crystal; symmetry; theory; result
tetragonal MgBeGe2P4; I-4; r²SCAN; "cell volume V 315.6 Å³; number of formula units Z 2"
orthorhombic Ta-Cr compound Ta7Cr; Cmmm; SevenNet-0 (machine-learned potential); unit-cell volume (Z = 2) 281.4 Å³